[PBEsol] tetragonal Ga₂SSi in I-42d, No. 122, -1% uniaxial strain parallel to [100]: energy relative to the unstrained structure = 0.415 meV atom⁻¹, axial stress under uniaxial loading (tensile positive) = -0.616 GPa
[r2SCAN+rVV10] orthorhombic Hf₄N₂Zn in Cmcm, No. 63: B0 = 197 GPa
[r2SCAN] orthorhombic Al₂AsSb in Pmn2₁, No. 31, under 4.5 GPa pressure: frequency of the lowest Γ-point optical mode (negative values denote imaginary frequencies) = 42.24 cm-1, mean κ_lat (T = 300 K) = 31.93 W/m-K, mean κ_lat of the monoisotopic crystal at T = 300 K = 32.44 W/m-K
[r2SCAN+rVV10] amorphous La39Hf33Zr28 oxynitride with 43% N (remark: a learned potential made the glass; this method failed its lab check; its conductivities tend to be low): 100 K thermal conductivity by the Allen-Feldman (AF) method = 0.392 W/m-K, 150 K thermal conductivity by the Allen-Feldman (AF) method = 0.526 W/m-K, 200 K thermal conductivity by the Allen-Feldman (AF) method = 0.622 W/m-K, 250 K thermal conductivity by the Allen-Feldman (AF) method = 0.690 W/m-K, 400 K thermal conductivity by the Allen-Feldman (AF) method = 0.794 W/m-K, 500 K thermal conductivity by the Allen-Feldman (AF) method = 0.825 W/m-K
[r2SCAN+rVV10] LiO in Pnma, (001) surface, 15.4 Å film: surface energy = 1.19 J m⁻²
[r2SCAN] trigonal Mn₃Ta₂V in P-3m1, No. 164: formation energy from the elements = -0.09 eV per atom
[r2SCAN] monoclinic Cu₇Ni₅ in C2/m, No. 12: maximum spin moment within an atomic sphere = 0.55 μB
[r2SCAN] C₂InTi₃ MAX phase: contribution of {0001} to the surface area of the equilibrium crystal shape (ECS) = 29.6 %